Computed values

At the r2SCAN+rVV10 level, AgGa2AsSe2 (I-4m2) (at 300 K) shows a lattice thermal conductivity (κl) along [100] of 2.2 W/m-K, a LTC along the b-axis of 2.2 W/m-K and a κL along c of 0.73 W/m-K.